Computed values

According to r2SCAN meta-GGA, monoclinic Na2S6Sc2Te (C2/m) has a mean Na Bader volume of 9.5 Å3, a mean Sc Bader volume of 10.2 Å3, a mean Te Bader volume of 18.8 Å3 and a mean S Bader volume of 31.5 Å3. At the SOGGA level, cubic CrFe2V (F-43m) shows a total magnetic moment per atom of 0.75 μB per atom. According to HSE06+SOC, electrons in calcite-type CMgO3 has a Seebeck coefficient α for a doping density of 1e+18/cm³ at 600 K of -658 μV K⁻¹, a Seebeck coefficient α for a doping density of 1e+19/cm³ at 600 K of -460 μV K⁻¹, a Seebeck coefficient α for a doping density of 1e+20/cm³ at 600 K of -266 μV K⁻¹ and a Seebeck coefficient α for a doping density of 1e+21/cm³ at 600 K of -102 μV K⁻¹. According to r2SCAN shifted to the HSE06 gap+SOC, triclinic C10H10Br4I2N2O2U (P-1) has a refractive index n (λ → ∞) of 1.85, an optical dielectric constant of 3.44, a 589 nm refractive index of 1.91, a long-wavelength birefringence of 0.355, a birefringence at 589 nm of 0.408 and a νd of 18. At the r2SCAN meta-GGA level, tetragonal AgAlPd2 (P4/mmm) shows an ε2 at 0.5 eV excluding the intraband (Drude) term of 42, an ε2 at 0.75 eV excluding the intraband (Drude) term of 21, an ε2 at 1 eV excluding the intraband (Drude) term of 14, an ε2 at 1.25 eV excluding the intraband (Drude) term of 17, an ε2 at 1.5 eV excluding the intraband (Drude) term of 17 and an ε2 at 2 eV excluding the intraband (Drude) term of 8.5. According to r2SCAN meta-GGA, a dilute Cu solute in ScRh6P4 (P-6) (remark: it replaces Rh; with a chemical potential of -0.95 eV for the replaced atom) has a solution energy referenced to the solute's elemental chemical potential of 0.11 eV. According to HSE06 hybrid DFT, B31 NiSi (biaxially strained by +2% in the (100) plane, cell otherwise fixed) has a lowest optical phonon frequency at Γ (imaginary shown as negative) of 148.6 1/cm. At the r2SCAN meta-GGA level, orthorhombic Ge2MnTi8 (Immm) shows a ρλ along the worst axis of 42.5 ×10⁻¹⁶ Ω m². According to r2SCAN+U, rhombohedral B2MoO6Sr (R-3) has an E_f of -2.69 eV/atom. At the r2SCAN meta-GGA level, cubic AgMg3S4 (Pm-3m) shows a rigidity modulus of 49.0 GPa, a Young's modulus of 123 GPa, a Poisson coefficient of 0.25, a D_calc of 3.61 g/cc, a bulk modulus B of 83.3 GPa and a Ranganathan–Ostoja-Starzewski anisotropy index of 0.01. At the r2SCAN meta-GGA level, rhombohedral F15ScZr3 (R-3c) (calculated at 600 K) shows a lattice thermal conductivity along the a axis of 1.9 W m⁻¹ K⁻¹, a lattice thermal conductivity along the b axis of 1.9 W m⁻¹ K⁻¹ and a κ_lat (c axis) of 2.5 W m⁻¹ K⁻¹. According to DFT (PBEsol), Na3PSe3S (R3m) (remark: doubtful: two programs disagree under PBEsol) has a Poisson's ratio from the Hill-averaged bulk and shear moduli of 0.329, a shear sound speed (polycrystalline) of 1.641 km s⁻¹ and a Debye temperature derived from elastic moduli of 192.3 K. According to r2SCAN+rVV10, C4H7InO5 (Cmcm) has a mean In Bader volume of 11.5 Å3, a mean H Bader volume of 5.9 Å3, a mean C Bader volume of 7.5 Å3 and a mean O Bader volume of 16.9 Å3. According to PBE0, CsCl-type TlBr (Pm-3m) has a highest Γ-point phonon frequency including LO-TO splitting of 106 1/cm and a LO phonon frequency at Γ of 106 1/cm. Experimentally, it has a zone-centre LO phonon of 101 cm⁻¹ (infrared reflectivity oscillator fit). According to HSE06 hybrid DFT, tetragonal Br4Cs2F2Pb (I4/mmm) has a calculated direct gap Eg,dir of 2.304 eV. At the r2SCAN meta-GGA level, inverse spinel Mg2O4Sn (Imma) shows an atomic volume of 11.5 A^3/atom. At the HSE06+SOC level, orthorhombic La2S5SnZn (Cmc21) shows an undoped Seebeck coefficient α at 600 K (scattering rate ∝ DOS) of -424 μV K⁻¹ and an undoped Seebeck coefficient α at 900 K (scattering rate ∝ DOS) of -398 μV K⁻¹. At the r2SCAN+SOC level, cubic Cu3O4P (P-43m) (remark: The undoped crystal's own electrons and holes change the coefficient by 10 μV/K or more up to 10²¹ per cm³ at 300 K, up to 10²¹ at 600 K and up to 10²¹ at 900 K, and the second set's often at heavier doping and lower temperature too. Those values, of which some even have their sign reversed, hang on the overlap, and on giving electrons and holes the same relaxation time. r2SCAN can close a real gap. HSE06 gives these bands a gap of 1.15 eV) shows an undoped Seebeck coefficient α at 300 K (scattering rate ∝ DOS) of -128 μV K⁻¹, an undoped Seebeck coefficient α at 600 K (scattering rate ∝ DOS) of -91 μV K⁻¹ and an undoped Seebeck coefficient α at 900 K (scattering rate ∝ DOS) of -75 μV K⁻¹. At the r2SCAN+rVV10 level, amorphous Te50Ge33As17 (remark: a learned potential made the glass) shows a material density of 5.29 g/cc. At the r2SCAN meta-GGA level, monoclinic As2O7Sn (P21/c) shows an energy separation ΔE to the next valence band of 0.00 eV. According to HSE06 hybrid DFT, rhombohedral Cl8KUZn2 (R-3) has a calculated minimum direct energy gap of 3.23 eV. According to r2SCAN meta-GGA, orthorhombic BiCl3O3Sr3 (Pnma) (calculated at 300 K) has a grain-interior phonon thermal conductivity parallel to a at 100 nm grain size of 1.1 W m⁻¹ K⁻¹, a κL ∥ b (within one 100 nm grain) of 1.1 W m⁻¹ K⁻¹ and a phonon thermal conductivity in the c direction inside one 100 nm grain of 0.57 W m⁻¹ K⁻¹. At the r2SCAN meta-GGA level, Li4NCl (R-3m) shows a B0 of 43 GPa. At the HSE06 hybrid DFT level, Br replacing O in monoclinic Ga2O3 (Wyckoff position 4i (0.16, 0, 0.61)) (remark: further charges may be stable) shows a trap level Et − Ev (0/1+) of 4.18 eV and a donor ionization energy (0/1+) of 0.03 eV. At the DFT (PBEsol) level, Ge substituting for As in CaCu2As2 (P-3m1) (1 in 18) shows a substitution energy of 0.61 eV. At the HSE06 hybrid DFT level, OsNF3 (Cmcm) shows a calculated bandgap of 1.10 eV. At the r2SCAN with HSE06 band edges level, C replacing O in orthorhombic Mo3O12Sc2 (Wyckoff position 8d at (0.17, 0.36, 0.2)) (remark: further charges may be stable) shows a FWHM at 300 K of the luminescence from electron capture by a centre of charge +3 of 0.75 eV. At the r2SCAN meta-GGA level, amorphous Fe70B25Ni5 (remark: a learned potential made the glass) shows a material density of 7.319 g/cc, a mean coordination of 12.055, an average bond length of 2.438 Å and a formation energy per atom (E_form) of -0.007 eV/atom. At the DFT (PBEsol) level, hexagonal BMg3N3 (P63/m) shows a lowest optical phonon frequency at Γ (imaginary shown as negative) of 233.3 1/cm, an average electronic part of the relative permittivity of 5.307, a zero-frequency electronic refractive index (directional average) of 2.304 and an optical birefringence (extraordinary minus ordinary) of -0.284. According to r2SCAN meta-GGA, hexagonal AgCuO4Y2 (P-6m2) has an n-type DOS effective mass of 0.99 mₑ, an effective density of states in the conduction band at 300 K of 2.5e+19 cm^-3, an energy offset of the second conduction band from the first of 1.25 eV, an effective mass of holes of 3.5 mₑ, a hole DOS mass mdh of 7.6 mₑ and an effective density of states in the valence band at 300 K of 5.2e+20 cm^-3. According to r2SCAN+D3(BJ), monoclinic Mo3S2Se6V (Pm) has a near-Fermi-level density of states (DOS, window half-width ≈ 0.4 eV) of 0.285 states/eV per atom. At the r2SCAN meta-GGA level, monoclinic Bi2O2Se3Sr2 (C2/m) (calculated at 300 K) shows a lattice thermal conductivity κL of 1.4 W m⁻¹ K⁻¹, an isotopically pure lattice thermal conductivity of 1.5 W m⁻¹ K⁻¹, a lattice thermal conductivity at a grain size of 100 nm of 1.2 W m⁻¹ K⁻¹, a lattice heat diffusivity of 0.93 mm²/s, a CV of 1.55 MJ/(m³ K) and a heat-capacity-weighted phonon–phonon linewidth in per cent of frequency of 3.4.